First-principles data

At the HSE level, cubic strontium fluoride shows a unit cell volume of 196.2 Å³, a number of atoms in the cell of 12 and a volume per atom of 16.35 Å³. According to HSE, intermetallic TaAu₄ (I4/m) has a volume of the unit cell (Z = 2) of 172.5 Å³.